DFT results

| compound | symmetry | functional | result |
|---|---|---|---|
| monoclinic AuCaBa | P2_1/c | DFT (r2SCAN) | ΔE_hull 46 meV per atom; cohesive energy per atom 3.08 eV atom⁻¹; density of states at the Fermi energy 0.72 per eV per atom; Sommerfeld parameter γ from the bare DOS at EF 5.13 mJ/(mol K²); density 5.30 g/cm3; DFT+SOC formation energy -0.568 eV atom⁻¹ |
| Ir2InGa2 | I4/mmm | DFT (r2SCAN) | ΔE_hull 94 meV per atom; cohesive energy per atom 4.81 eV atom⁻¹; density of states at the Fermi energy 0.21 per eV per atom; Sommerfeld parameter γ from the bare DOS at EF 2.45 mJ/(mol K²); density 12.78 g/cm3; DFT+SOC formation energy -0.324 eV atom⁻¹ |
| La6IrAu2 | P21/c | DFT (r2SCAN) | ΔE_hull 41 meV per atom; cohesive energy per atom 4.80 eV atom⁻¹; density of states at the Fermi energy 1.01 per eV per atom; Sommerfeld parameter γ from the bare DOS at EF 21.33 mJ/(mol K²); density 8.01 g/cm3; DFT+SOC formation energy -0.629 eV atom⁻¹ |
| Mo3NiPtN | P213 | DFT (r2SCAN) | ΔE_hull 0.0 meV per atom; cohesive energy per atom 5.73 eV atom⁻¹; density of states at the Fermi energy 0.28 per eV per atom; Sommerfeld parameter γ from the bare DOS at EF 4.02 mJ/(mol K²); density 12.13 g/cm3; DFT+SOC formation energy -0.392 eV atom⁻¹ |
| hexagonal ordered Hf0.5Zr0.5Cu2Al | P-6m2 | DFT (r2SCAN) | ΔE_hull 10 meV per atom; cohesive energy per atom 4.73 eV atom⁻¹; density of states at the Fermi energy 0.33 per eV per atom; Sommerfeld parameter γ from the bare DOS at EF 3.12 mJ/(mol K²); density 7.94 g/cm3; DFT+SOC formation energy -0.378 eV atom⁻¹ |
| SnPb | P4/mmm | PET-OMAD-S (machine-learned potential) | mean linear thermal expansivity at 300 K 27.63 ppm/K; Grüneisen coefficient at a temperature of 300 K 2.732; Cp at 300 K 52.92 J/(mol K); entropy at 298.15 K 119.24 J/(mol K) |
| ZnRu2O6 | P321 | DFT (r2SCAN) | Cv (T = 50 K) 14.4 J/(mol K); Cv (T = 100 K) 54.9 J/(mol K); Cv (T = 200 K) 128.7 J/(mol K); Cv (T = 298 K) 168.3 J/(mol K); Cv (T = 600 K) 207.9 J/(mol K); Cv (T = 1000 K) 217.8 J/(mol K) |
| tetragonal Al2HgTe4 | I-4 | DFT-PBEsol | lowest zone-centre optic mode frequency (negative when imaginary) 41.98 cm⁻¹; mean linear thermal expansivity at 300 K 8.814 ppm/K; Grüneisen coefficient at a temperature of 300 K 0.649; Cp at 300 K 165.76 J/(mol K); entropy at 298.15 K 294.98 J/(mol K) |
| triclinic Hf3Gd4O12 | P-1 | DFT (r2SCAN) | Cv (T = 50 K) 66 J/(mol K); Cv (T = 100 K) 167 J/(mol K); Cv (T = 200 K) 308 J/(mol K); Cv (T = 298 K) 378 J/(mol K); Cv (T = 600 K) 445 J/(mol K); Cv (T = 1000 K) 464 J/(mol K) |
| monoclinic Sc6CSe3S2 | C2/m | DFT (r2SCAN) | ΔE_hull 0.0 meV per atom; cohesive energy per atom 5.59 eV atom⁻¹; density of states at the Fermi energy 0.43 per eV per atom; Sommerfeld parameter γ from the bare DOS at EF 12.1 mJ/(mol K²); density 4.43 g/cm3 |
| Ni3Pt3Sn2 | Pmmm | DFT (r2SCAN) | ΔE_hull 53 meV per atom; cohesive energy per atom 4.99 eV atom⁻¹; density of states at the Fermi energy 0.33 per eV per atom; Sommerfeld parameter γ from the bare DOS at EF 6.24 mJ/(mol K²); density 14.23 g/cm3; DFT+SOC formation energy -0.277 eV atom⁻¹ |
| cubic FeMnWTi | F-43m | DFT (r2SCAN) | ΔE_hull 124 meV per atom; cohesive energy per atom 5.14 eV atom⁻¹; density of states at the Fermi energy 0.59 per eV per atom; Sommerfeld parameter γ from the bare DOS at EF 5.52 mJ/(mol K²); density 10.82 g/cm3; DFT+SOC formation energy 0.000 eV atom⁻¹ |